Simulation summary

IrY2Si [P21/m] | r2SCAN meta-GGA | energy above hull: 59 meV/atom | cohesive energy: 5.93 eV/atom | states at Fermi level: 0.61 per eV per atom | unenhanced Sommerfeld coefficient: 5.72 mJ/(mol K²) | density: 7.47 g/cm³ | formation energy with spin-orbit coupling: -0.915 eV/atom